DFT results

compound	space group	method	optical dielectric constant (real part, 633 nm)	imaginary relative permittivity (2nk) at 633 nm
SrCrN3	Cmcm, orthorhombic	r2SCAN meta-GGA	3.3	13
Ba2ZnBiAs	Cmc21	r2SCAN+rVV10	16	9.4
ScAg2Ga	P63/mmc, hexagonal	r2SCAN meta-GGA	3.5	19
Ca2Mg5Ag4	Fmmm, orthorhombic	r2SCAN meta-GGA	-15	9.5
Ba2AuGa	R3m, rhombohedral	r2SCAN+rVV10	-7.8	10
Y2Pd3PtGa4	P-4m2, tetragonal	r2SCAN meta-GGA	-9.0	11
La8Ga2Al	Immm, orthorhombic	r2SCAN meta-GGA	-11	25
Zr6AgZn5	Immm, orthorhombic	r2SCAN meta-GGA	4.1	25
Sc6ZnIn	P4/mmm	r2SCAN meta-GGA	-6.6	14
Y8CP3S3	R-3m, rhombohedral	r2SCAN meta-GGA	3.1	2.7
MgZr4Pd5	P4/mmm, tetragonal	r2SCAN meta-GGA	-8.0	8.4
La2RuIr3Ga4	P-4m2, tetragonal	r2SCAN meta-GGA	-1.0	24
La5Zr3N8	R-3m, rhombohedral	r2SCAN meta-GGA	2.3	1.8
Ru4Al13	C2/m, monoclinic	r2SCAN meta-GGA	11	11
BaPd2GeAs	I4/mmm, tetragonal	r2SCAN meta-GGA	-2.4	11
NiPdCuSn	I-4m2, tetragonal	r2SCAN meta-GGA	-3.5	14